rhombohedral W5Zn2C4 in #160
functional: DFT (r2SCAN)
cell volume (hexagonal axes, 33 atoms): 388.1 Å³